Simulation summary

With r²SCAN+rVV10, we obtain for NiAu2(NH3)2(CN)4 in C2/c a C46 of -1.9 GPa.
Calculations on KCuO2 in Cmcm with r2SCAN meta-GGA yield a conduction-band Fröhlich electron–phonon coupling constant of 3.56, an electron polaron stabilization energy of 138 meV, an effective mass of the electron polaron of 4.1 m_0, an α_h of 5.30, a h⁺ polaron binding energy of 208 meV and a mean longitudinal optical phonon energy of 38 meV.
With PET-MAD-S 1.6 (machine-learned potential), we obtain for Ga2Al2PSb3 in Pmm2 an incompressibility of 55 GPa.
With r2SCAN meta-GGA, we obtain for BaZn5 in Cmcm an absorptive part of the interband relative permittivity at 0.5 eV of 72, an absorptive part of the interband relative permittivity at 0.75 eV of 34, an absorptive part of the interband relative permittivity at 1 eV of 28, an absorptive part of the interband relative permittivity at 1.25 eV of 32, an absorptive part of the interband relative permittivity at 1.5 eV of 28 and an absorptive part of the interband relative permittivity at 2 eV of 25.
In the lab, unstrained La2O3 (P-3m1) shows a refractive index of 1.89 (at 2000 nm). With HSE06+BSE, we obtain for hexagonal La2O3 (uniaxial strain ∥ [1-100]: +2%, transverse dimensions constant) (remark: doubtful) a lowest direct exciton binding energy of 0.505 eV and a 589 nm refractive index with excitonic contributions included of 2.206.
Calculations on the (120) face of LiZn2FeS4 in Pmc21 with r2SCAN meta-GGA yield a WF of 5.95 eV.
With HSE06 hybrid DFT, we obtain for NaAcNbN3 in C2/c a calculated minimum vertical gap between the valence and conduction bands of 1.87 eV, a calculated E_g (with SOC) of 1.71 eV and a calculated spin-orbit-corrected direct band-gap energy of 1.84 eV.
Calculations on NiHfTe4 in Pmn21 with r²SCAN+rVV10 yield a net spin moment of 0.00 Bohr magnetons per atom.
Calculations on CaMg2La in Fm-3m with r2SCAN meta-GGA yield a calculated bandgap of 0.00 eV.
Calculations on holes in BiTiNbO6 in P1 with r²SCAN + spin-orbit coupling yield an absolute Seebeck coefficient S(T = 300 K) at doping level N = 1e+18 cm⁻³ of 680 uV/K, an absolute Seebeck coefficient S(T = 300 K) at doping level N = 1e+19 cm⁻³ of 482 uV/K, an absolute Seebeck coefficient S(T = 300 K) at doping level N = 1e+20 cm⁻³ of 285 uV/K and an absolute Seebeck coefficient S(T = 300 K) at doping level N = 1e+21 cm⁻³ of 99 uV/K.
With r2SCAN meta-GGA, we obtain for AuSb2As in R-3m a gold 5d density of states at the Fermi energy per eV per gold atom of 0.10, an antimony 5s density of states at the Fermi energy per eV per antimony atom of 0.038, an antimony 5p density of states at the Fermi energy per eV per antimony atom of 0.53, an arsenic 4s density of states at the Fermi energy per eV per arsenic atom of 0.054 and an arsenic 4p density of states at the Fermi energy per eV per arsenic atom of 0.28.
With HISS, we obtain for ZrTeFI in R3m (on the lattice of ZrTeHI) a calculated bandgap of 0.99 eV.